- Na2TeI6 (space group P-31m, #162): MACE-MPA-0+D3(BJ) (machine-learned potential) unit-cell volume (Z = 1) 359.2 Å³
- TaO2F (space group Imma, #74): HSE06 unit-cell volume 242.1 Å³, number of atoms in the cell 16
- Ag2HfBr6 (space group R-3): r2SCAN+rVV10 unit-cell volume (hexagonal axes, Z = 3) 751.7 Å³, volume per atom 27.84 Å³
- ordered Sr2NI0.5Br0.5 (space group R-3m, #166): r2SCAN unit-cell volume (hexagonal axes) 619.0 Å³, number of atoms in the cell 24
- In2PdAg2Co (space group P3m1, #156): PBEsol unit-cell volume (6 atoms) 98.15 Å³, volume per atom 16.36 Å³
- VRb2Se3 (space group Fmmm, #69): r2SCAN+rVV10 unit-cell volume 1762 Å³, number of formula units Z 8, volume per atom 36.71 Å³
- Se5S (space group P1, #1): PET-OMat-S+D3(BJ) (machine-learned potential) unit-cell volume 149.5 Å³, number of atoms in the cell 6
- YAu4In (space group F-43m): LDA (remark: doubtful) unit-cell volume (24 atoms) 465.3 Å³, volume per atom 19.39 Å³
- ordered Si0.5Ge0.5 (space group Cm, #8): PET-MAD-S 1.6 (machine-learned potential) unit-cell volume (20 atoms) 427.6 Å³
- L12 PdAu3 (space group Pm-3m): PBEsol unit-cell volume (4 atoms) 65.32 Å³
- ordered Hg0.5Zn0.5Se (space group P3m1, #156): Stillinger-Weber (force field) unit-cell volume (12 atoms) 303.4 Å³
- TaTlBa2O6 (space group Fm-3m, #225): r2SCAN unit-cell volume (Z = 4) 599.3 Å³
- Nd3SbO7 (space group Cmcm, #63): r2SCAN unit-cell volume 632.7 Å³, number of formula units Z 4
- TiErGe (space group P4/nmm, #129): r2SCAN unit-cell volume (Z = 2) 122.9 Å³, volume per atom 20.49 Å³
- In6BSb7 (space group R3, #146): r2SCAN unit-cell volume (hexagonal axes) 1346 Å³, number of formula units Z 3
- Li8TiO6 (space group R-3): PBE unit-cell volume (hexagonal axes, Z = 3) 379.6 Å³